Computed values

LaCo2Ge2 (lanthanum cobalt germanide) (I4/mmm, #139), (101) face, Ge termination above Co by r2SCAN meta-GGA -> Ge surface-atom displacement along the outward normal, referenced to the slab center 0.06 Å
Ba2PtO2F2 (I4/mmm, #139) by rVV10 -> DOS within ~0.2 eV of EF 0.431 states/eV per atom
Y2AuAl2 intermetallic (P4/mbm, #127) by r2SCAN meta-GGA -> mean ε2 over 800–2500 nm (interband only, no Drude term) 25
Pb18TiGeO22 (I4) by HSE06+D3 -> theoretical electronic band gap 2.54 eV